Simulation summary

Ca4Ag3Zn in Pmm2 by r2SCAN → incompressibility 37 GPa
tetragonal La2ZrPt3Ge4 in P-4m2 by r2SCAN → density of states at the Fermi energy 0.40 per eV per atom
monoclinic MnFe6Al3 in P2_1/m by r2SCAN (remark: metallic, and in good metals electrons carry most of the heat) → K/μ 1.97, longitudinal sound velocity v_L 5.94 km/s, shear wave velocity 3.27 km/s, average sound speed v_avg 3.65 km/s, θ_D 467 K, lower limit of lattice thermal conductivity 1.3 W/(m K)
AsSBr in P21/m, sheet, 1 layer by PET-OMAD-S+D3(BJ) (machine-learned potential) → cleaving energy 0.38 J/m²
tetragonal YGaAl2N4 in P-42m by PBEsol (remark: without LO-TO splitting) → highest-frequency Γ mode without LO–TO splitting 694 cm^-1
orthorhombic Sc3RuC4 in Immm by r2SCAN → absorptive part of the interband relative permittivity at 0.5 eV 7.4, absorptive part of the interband relative permittivity at 0.75 eV 5.4, absorptive part of the interband relative permittivity at 1 eV 9.3, absorptive part of the interband relative permittivity at 1.25 eV 24, absorptive part of the interband relative permittivity at 1.5 eV 23, absorptive part of the interband relative permittivity at 2 eV 14
cubic Y3SnB in Pm-3m by r2SCAN → absorptive part of the interband relative permittivity at 0.5 eV 25, absorptive part of the interband relative permittivity at 0.75 eV 19, absorptive part of the interband relative permittivity at 1 eV 17, absorptive part of the interband relative permittivity at 1.25 eV 17, absorptive part of the interband relative permittivity at 1.5 eV 16, absorptive part of the interband relative permittivity at 2 eV 17
trigonal LiLa3B2O8 in P-3m1 by r2SCAN → ⟨q_Bader⟩(Li) 0.90 e, ⟨q_Bader⟩(La) 2.16 e, ⟨q_Bader⟩(B) 2.41 e, ⟨q_Bader⟩(O) -1.52 e
orthorhombic Ge4SSe3 in Cmc2_1, 2D slab, 2 layers by HLE16 (remark: doubtful) → E_vac − E_VBM 6.00 eV
monoclinic Ag2AuGe2Si3P6 in Cm by r²SCAN's bands fitted to HSE06's (with spin-orbit coupling) → bandgap of the input band structure (HSE06 with SOC) 0.78 eV
triclinic Nd2MoO4(SeO3)2 in P-1 by r2SCAN → molybdenum electric field gradient (V_zz) 6.52 ×10²¹ V/m², EFG asymmetry parameter η at the Mo site 0.64, magnitude of e²qQ/h at the Mo site 3.47 MHz, highest zero-field quadrupole resonance frequency of the Mo nuclei 0.974 MHz
C24H18N6O2 in P-1 by r²SCAN+rVV10 → ΔE(VB1–VB2) 0.03 eV